With PET-OMat-S (machine-learned potential), we obtain for Ce2Pt4Sn3Zn [P-4m2, #115] (-0.75% biaxial strain in the (110) plane) a volume per atom of 22.1 Å³ per atom. With r2SCAN, we obtain for Ag4CuGa2 [Cmmm, #65] a lightness in the CIE L*a*b* color space of 88, an a* (CIELAB colour) of -1, a CIELAB b* (+ yellow, − blue) of 2 and a chroma in the CIE L*a*b* colour space of 2. With r²SCAN and HSE06, we obtain for CuSbF7 [Imma] a strongest infrared line wavenumber of 591 cm^-1, an integrated molar absorption coefficient of the strongest IR band of 483 km/mol, a total integrated IR intensity of 1772 km/mol and a frequency of the highest polar LO mode of 727 cm^-1. With r²SCAN + spin-orbit coupling, we obtain for Fe4PtTi5 [P4/mmm, #123] a magneto-crystalline anisotropy energy density K_MCA of 0.27 MJ/m³, a magnetocrystalline anisotropy (MCA) of 0.058 meV per magnetic atom and a spin magnetization of 0.18 T. Calculations on Al12Pd7Sr2 [P-6, #174] with r2SCAN yield a real relative permittivity (n² − k²) at 633 nm of -3.4 and an imaginary dielectric function ε_2(633 nm) of 18. With HSE06 + spin-orbit coupling, we obtain for holes in Be2Ge2As3P [C2] a thermopower S with 1e+18 carriers/cm³ at 600 K of 534 uV/K, a thermopower S with 1e+19 carriers/cm³ at 600 K of 341 uV/K, a thermopower S with 1e+20 carriers/cm³ at 600 K of 176 uV/K and a thermopower S with 1e+21 carriers/cm³ at 600 K of 68 uV/K. Calculations on Ag3Al4 [R-3m, #166] with r2SCAN yield an elastic tensor component C11 of 138 GPa, an elastic tensor component C12 of 75.1 GPa, an elastic tensor component C13 of 74.6 GPa, an elastic tensor component C33 of 188 GPa, an elastic tensor component C44 of 48.0 GPa and an elastic tensor component C14 of 8.2 GPa. With optPBE-vdW, we obtain for MoPt2Se5Te [Cm, #8] (+0.75% uniaxial strain along [010]) an elastic strain energy of 0.379 meV atom⁻¹ and a tension-positive uniaxial stress of 0.694 GPa. With r2SCAN, we obtain for GeRh2Zn [Fm-3m, #225] a shear elastic modulus of 66.5 GPa, a Young's modulus of elasticity of 180 GPa, a Poisson's ratio ν of 0.36, a volumetric mass density of 10.6 g cm⁻³, a K of 208 GPa and an elastic anisotropy index Aᵁ of 0.01. Calculations on SnZr3 [I4/mmm] with r2SCAN (remark: without LO-TO splitting) yield a highest optical phonon frequency at Γ of 202 cm^-1. Calculations on C4H8CdO6 [P21/c, #14] with r²SCAN+rVV10 yield a DOS effective mass m*_DOS (holes) of 6.1 mₑ, a N_V (300 K) of 3.8e+20 cm⁻³ and a valence-band separation E_v1 − E_v2 of 0.00 eV. Calculations on MgCdSeTe [R3m] (+2% biaxial strain in the (10-10) plane, other dimensions held) with HSE06 yield a calculated VBM–CBM gap of 1.63 eV. With HSE06, we obtain for BiFO3Te [Pca21, #29] a calculated VBM–CBM gap of 4.56 eV. With HSE06, we obtain for H2O10S2U [P21/c, #14] a calculated minimum direct band gap of 4.86 eV, a bandgap calculated with spin–orbit coupling (SOC) of 4.50 eV and a calculated direct band gap with SOC of 4.50 eV. With r²SCAN+rVV10, we obtain for Rh(001) on top of monoclinic tungsten trioxide-structured WO3(010) a metal–substrate distance of 1.55 Å. With r2SCAN, we obtain for Cr6CN3 [P1] a largest spin magnetic moment in an atom-centered sphere of 2.30 Bohr magnetons.